Simulation summary

Crystal  Symmetry  Theory  Result
InGaSe2  C2/c  MACE-MPA-0 (machine-learned potential)  unit cell volume 452.7 Å³; number of formula units Z 4
In3AsSb2  #119  PET-OMAD-S (machine-learned potential)  unit cell volume (12 atoms) 388.8 Å³